Computed values

r2SCANh gives RaCa7W7MoO32 [C2] a cell volume (96 atoms) of 1299 Å³.